DFT results

formula  space group  system  theory  intragrain lattice thermal conductivity along a for a grain size of 100 nm [W m⁻¹ K⁻¹]  intragranular κ$_{lat}$ along the b axis (grain size 100 nm) [W m⁻¹ K⁻¹]  lattice thermal conductivity κ$_L$ of an individual 100 nm crystallite along the c axis [W m⁻¹ K⁻¹]
tetragonal BaLaCuO$_4$  I4mm  for T = 300 K  r²SCAN  2.6  2.6  1.7
triclinic BaFe$_2$(P$_2$O$_7$)$_2$  P-1  for T = 300 K  r2SCAN+U  2.5  2.4  2.1